Simulation summary

BaZrN2 (space group P4/nmm) by r²SCAN → specific heat at 300 K 0.324 J/(g K)